Simulation summary

Ag3Al (space group Cmmm, No. 65), on the lattice of Zn3Al / PBEsol / density of states N(E) averaged over approximately EF ± 0.2 eV: 0.271 states/eV per atom / Drude plasma energy ħω_p averaged over directions: 7.970 eV / direction-averaged ρλ: 9.226 10⁻¹⁶ Ω m²
Mo2Ru5 (space group R-3m, No. 166) / LDA / density of states N(E) averaged over approximately EF ± 0.2 eV: 1.155 states/eV per atom